{"formula": "rhombohedral C", "sg": "R-3m", "xc": "DFT-LDA", "E − E(P63/mmc) [meV/atom]": 4.59}